Ti2Ag (Cmmm) by PBEsol+SOC (remark: another spin order may be lower) => net moment 0.73 μB/formula unit
MoH2F8 (P21) by r2SCAN+rVV10 => net magnetic moment 0.00 μB/formula unit
brownmillerite Ca2MnGaO5 (Ima2) by r2SCAN => total magnetic moment per formula unit 4.00 μB
CsRbS4 (I-42d) by r2SCAN+rVV10 => magnetic moment 0.00 μB/formula unit
MoIr2Co (Amm2) by vdW-DF2 (remark: other calculations of this phase find no net moment) => total magnetic moment per formula unit 0.68 μB
caesium pertechnetate (Pnma) by r2SCAN+rVV10 => net moment per formula unit 0.00 μB
MnFeCo2Ni6 (P21/m) by HSE06 (remark: another spin order may be lower) => net magnetic moment 15.21 μB/formula unit
KCuCrN2 (P-4m2) by PBE (remark: another spin order may be lower) => magnetic moment per formula unit 2.00 μB